DFT results

[r²SCAN] NbGe (Fm-3m): cell volume = 145.3 Å³, number of formula units Z = 4
[HSE06] B27 titanium monosilicide: volume of the unit cell = 116.4 Å³, number of formula units Z = 4
[r²SCAN] KNa2Cu2AgAs2 (C2/m): unit-cell volume (Z = 2) = 346.1 Å³, volume per atom = 21.63 Å³
[r²SCAN] ZnNb₆Ta (Pm-3, No. 200): unit cell volume = 141.9 Å³, number of formula units Z = 1
[r²SCAN+rVV10] H₄POCl (Cm, No. 8): unit-cell volume (Z = 2) = 187.6 Å³
[r²SCAN] MgSr₄Se₅ (I4/mmm, No. 139): unit cell volume (20 atoms) = 582.7 Å³
[MACE-MPA-0 (machine-learned potential)] In₂CaBa₂Sb₄ (C2/m, No. 12): unit cell volume = 623.7 Å³, number of atoms in the cell = 18
[PBEsol] Ag₂AuPt (R-3m, No. 166): unit cell volume (hexagonal axes, 12 atoms) = 193.8 Å³
[LDA] B2 CuPd: unit cell volume (Z = 1) = 25.28 Å³
[r²SCAN] Sn₃SeTe₂ (C2/m, No. 12): unit-cell volume (24 atoms) = 734.0 Å³
[r²SCAN] Zn₇PbO₈ (P3m1, No. 156): cell volume = 204.3 Å³, number of atoms in the cell = 16, volume per atom = 12.77 Å³
[r²SCAN] Fe2TiSb (Fm-3m): volume of the conventional unit cell (16 atoms) = 223.0 Å³
[r²SCAN] HgCd₂SeS₂ (Imm2, No. 44): unit cell volume = 320.6 Å³, number of formula units Z = 2, volume per atom = 26.72 Å³
[r²SCAN+rVV10] Rb₂Ge₂Si₂O₇ (P-3m1, No. 164): conventional cell volume = 201.1 Å³, number of atoms in the cell = 13
[PBEsol] Ti₅SiC₆ (P31m, No. 157): cell volume = 137.9 Å³, number of formula units Z = 1
[PBEsol] TcBaO₃ (Pm-3m, No. 221): unit cell volume (5 atoms) = 63.50 Å³
[HSE06] Zn₂Ba₄AsP₃ (Cm, No. 8): unit cell volume = 583.2 Å³, number of formula units Z = 2
[PBEsol] Sr₄GeSeI₂ (P2/m, No. 10): unit cell volume (8 atoms) = 281.3 Å³
[r²SCAN] Ga₃InAsSb₃ (R3m, No. 160): cell volume (hexagonal axes, 24 atoms) = 692.9 Å³
[rSCAN] AlMoN₂ (P3m1, No. 156): unit cell volume (Z = 1) = 44.33 Å³
[r²SCAN+D4] ScSbS3 (R3m): volume of the conventional unit cell (hexagonal axes, Z = 3) = 341.8 Å³, volume per atom = 22.79 Å³
[r²SCAN] Al4GeO8 (C2/m): unit cell volume (Z = 2) = 256.9 Å³
[HSE12s+SOC] Lu₄NO₃ (Pm-3m, No. 221): conventional cell volume = 102.9 Å³, number of atoms in the cell = 8, volume per atom = 12.87 Å³
[r²SCAN+U] NiLa₂O₄ (Immm, No. 71): cell volume V = 203.0 Å³, number of formula units Z = 2
[r²SCAN] cubic CaZrO3 (Pm-3m): volume of the unit cell (Z = 1) = 69.50 Å³
[vdW-DF2] CdBe2HgTe4 (I-42m): conventional cell volume (16 atoms) = 502.0 Å³
[r²SCAN] Bi₄KCs (P-6m2, No. 187): unit cell volume (12 atoms) = 452.9 Å³, volume per atom = 37.74 Å³
[r²SCAN] Rh2GaAs (Pmc21): unit cell volume (Z = 2) = 122.3 Å³, volume per atom = 15.29 Å³
[PET-OMat-S (machine-learned potential)] Ni₅Pt₃Si₄ (P3m1, No. 156): unit cell volume (Z = 1) = 153.2 Å³
[PBEsol] Rh₂Th (P6₃/mmc, No. 194): volume of the conventional unit cell (Z = 2) = 110.4 Å³
[r²SCAN] delafossite AgFeO2 (R-3m): unit-cell volume (hexagonal axes, 12 atoms) = 148.4 Å³
[r²SCAN+rVV10] C₄H₆Ag₂Mo₄N₆O₁₃ (P-1, No. 2): conventional cell volume = 795.2 Å³, number of atoms in the cell = 70, volume per atom = 11.36 Å³